First-principles data

According to rev-vdW-DF2, ZrSe2O6 (P-3m1) (remark: doubtful) has a me* of 1.04 m_e.